At the r2SCAN+rVV10 shifted to the HSE06 gap level, RbCu2ThCl8 (space group P-1) shows a refractive index at long wavelengths of 2.06, an electronic permittivity of 4.23, a refractive index at 589 nm of 1.80, a birefringence at long wavelengths of 0.633, a birefringence at 589 nm of 0.121 and an onset of direct absorption at 1 per μm of 0.89 eV.